Computed values

rhombohedral Ti2B2N in R-3m, No. 166 was studied in r²SCAN, where its volume of the unit cell (hexagonal axes) equals 134.1 Å³ and its number of formula units Z equals 3.
triclinic SnCdAg2S2Se2 in P1, No. 1 was studied in PET-MAD-S 1.6 (machine-learned potential), where its volume of the unit cell equals 209.2 Å³, its number of atoms in the cell equals 8 and its volume per atom equals 26.15 Å³.
Within r²SCAN, cubic NbAmRa2O6 in Fm-3m, No. 225 is found to have a cell volume V (40 atoms) of 650.0 Å³.
monoclinic BiRaO3 in C2/m, No. 12 was studied in r²SCAN, where its unit cell volume equals 342.2 Å³ and its number of atoms in the cell equals 20.